Calculated properties

Compound  Space group  Theory  Unit-cell volume (8 atoms) [Å³]
HfVTi2N4  No. 47  PET-MAD-S 1.6 (machine-learned potential)  79.27